r²SCAN + spin-orbit coupling predicts that Bi5CuS8 (C2) (remark: The undoped crystal's own electrons and holes change the coefficient by 10 μV/K or more up to 10²⁰ per cm³ at 300 K, up to 10²⁰ at 600 K and up to 10²¹ at 900 K, and the second set's often at heavier doping and lower temperature too. Those values, of which some even have their sign reversed, hang on the overlap, and on giving electrons and holes the same relaxation time. r2SCAN can close a real gap. HSE06 gives these bands a gap of 0.32 eV) has an undoped Seebeck coefficient along the third-best conducting direction at 300 K of 144 μV/K, an undoped Seebeck coefficient along the third-best conducting direction at 600 K of 157 μV/K and an undoped Seebeck coefficient along the third-best conducting direction at 900 K of 153 μV/K. r²SCAN + spin-orbit coupling gives Cu2CdSnTe2Se2 (Fmm2) (remark: The undoped crystal's own electrons and holes change the coefficient by 10 μV/K or more up to 10¹⁹ per cm³ at 300 K, up to 10²⁰ at 600 K and up to 10²⁰ at 900 K, and the second set's often at heavier doping and lower temperature too. Those values, of which some even have their sign reversed, hang on the overlap, and on giving electrons and holes the same relaxation time. r2SCAN can close a real gap. HSE06 gives these bands a gap of 0.39 eV) a Seebeck coefficient S_a of the undoped material at 300 K of 28 μV/K, a Seebeck coefficient S_a of the undoped material at 600 K of 10 μV/K, a Seebeck coefficient S_a of the undoped material at 900 K of 9 μV/K, an undoped thermopower at 300 K with ∇T along b of -83 μV/K, an undoped thermopower at 600 K with ∇T along b of -98 μV/K and an undoped thermopower at 900 K with ∇T along b of -91 μV/K. HSE06 + spin-orbit coupling gives BaMg5Si3 (Cmcm) a Seebeck coefficient S_a of the undoped material at 300 K of -203 μV/K, a Seebeck coefficient S_a of the undoped material at 600 K of -154 μV/K, a Seebeck coefficient S_a of the undoped material at 900 K of -124 μV/K, an undoped thermopower at 300 K with ∇T along b of 169 μV/K, an undoped thermopower at 600 K with ∇T along b of 123 μV/K and an undoped thermopower at 900 K with ∇T along b of 101 μV/K. HSE06 + spin-orbit coupling predicts that Pt5GaP (P4/mmm) has a S (undoped, 300 K) of 1 μV/K, a S (undoped, 600 K) of 2 μV/K and a S (undoped, 900 K) of 2 μV/K. r²SCAN + spin-orbit coupling gives ordered CdTe0.2S0.8 (I-4m2) (remark: The undoped crystal's own electrons and holes change the coefficient by 10 μV/K or more up to 10¹⁸ per cm³ at 900 K, and the second set's often at heavier doping and lower temperature too. Those values hang on the gap, and on giving electrons and holes the same relaxation time. r2SCAN usually makes a gap too narrow. HSE06 gives these bands a gap of 1.21 eV) a Seebeck coefficient S_a of the undoped material at 600 K of -316 μV/K, a Seebeck coefficient S_a of the undoped material at 900 K of -186 μV/K, an undoped c-axis Seebeck coefficient at 600 K of -736 μV/K and an undoped c-axis Seebeck coefficient at 900 K of -510 μV/K. r²SCAN + spin-orbit coupling gives ThAs2 (Pnma) (remark: The undoped crystal's own electrons and holes change the coefficient by 10 μV/K or more up to 10²⁰ per cm³ at 300 K, up to 10²⁰ at 600 K and up to 10²⁰ at 900 K, and the second set's often at heavier doping and lower temperature too. Those values hang on the overlap, and on giving electrons and holes the same relaxation time. r2SCAN can close a real gap. HSE06 gives these bands no gap) a S (undoped, 300 K) of 19 μV/K, a S (undoped, 600 K) of 26 μV/K and a S (undoped, 900 K) of 26 μV/K. r²SCAN + spin-orbit coupling gives Cd2ZnSe2S (Cmc21) a Seebeck coefficient S_a of the undoped material at 900 K of -612 μV/K, an undoped thermopower at 900 K with ∇T along b of -632 μV/K and an undoped c-axis Seebeck coefficient at 900 K of -679 μV/K. HSE06 + spin-orbit coupling gives BaAg2SnSe3S (P1) a Seebeck coefficient along the most conductive principal axis at 600 K without doping of -253 μV/K, a Seebeck coefficient along the most conductive principal axis at 900 K without doping of -151 μV/K, a thermopower S at 600 K (undoped, direction of second-highest electrical conductivity) of 77 μV/K, a thermopower S at 900 K (undoped, direction of second-highest electrical conductivity) of 113 μV/K, an undoped Seebeck coefficient along the third-best conducting direction at 600 K of -207 μV/K and an undoped Seebeck coefficient along the third-best conducting direction at 900 K of -125 μV/K. r²SCAN + spin-orbit coupling gives stephanite (Ag5SbS4) (remark: The undoped crystal's own electrons and holes change the coefficient by 10 μV/K or more up to 10¹⁸ per cm³ at 900 K, and the second set's often at heavier doping and lower temperature too. Those values hang on the gap, and on giving electrons and holes the same relaxation time. r2SCAN usually makes a gap too narrow. HSE06 gives these bands a gap of 1.54 eV) a S (undoped, 600 K) of -534 μV/K and a S (undoped, 900 K) of -372 μV/K. HSE06 + spin-orbit coupling gives P2TeSe6 (R3) a S (undoped, 900 K) of 318 μV/K. HSE06 + spin-orbit coupling predicts that ScSnSe3 (Cmc21) has a S (undoped, 300 K) of 2 μV/K, a S (undoped, 600 K) of 3 μV/K and a S (undoped, 900 K) of 4 μV/K. HSE06 + spin-orbit coupling predicts that Ag4HgGe2S7 (Cc) has a Seebeck coefficient along the most conductive principal axis at 900 K without doping of -851 μV/K, a thermopower S at 900 K (undoped, direction of second-highest electrical conductivity) of -788 μV/K and an undoped Seebeck coefficient along the third-best conducting direction at 900 K of -773 μV/K. r²SCAN + spin-orbit coupling predicts that Y2GeNbN5 (Cmc21) (remark: The undoped crystal's own electrons and holes change the coefficient by 10 μV/K or more up to 10¹⁸ per cm³ at 600 K and up to 10¹⁹ at 900 K, and the second set's often at heavier doping and lower temperature too. Those values, of which some even have their sign reversed, hang on the gap, and on giving electrons and holes the same relaxation time. r2SCAN usually makes a gap too narrow. HSE06 gives these bands a gap of 1.09 eV) has a S (undoped, 300 K) of -336 μV/K, a S (undoped, 600 K) of -211 μV/K and a S (undoped, 900 K) of -178 μV/K. HSE06 + spin-orbit coupling gives HgAl2Se4 (Fd-3m) a S (undoped, 900 K) of -520 μV/K. HSE06 + spin-orbit coupling gives OsGe2 (C2/m) an undoped Seebeck coefficient along the third-best conducting direction at 300 K of -191 μV/K, an undoped Seebeck coefficient along the third-best conducting direction at 600 K of -129 μV/K and an undoped Seebeck coefficient along the third-best conducting direction at 900 K of -96 μV/K. HSE06 + spin-orbit coupling gives InGeTe3 (R-3) a S (undoped, 600 K) of -121 μV/K and a S (undoped, 900 K) of -147 μV/K.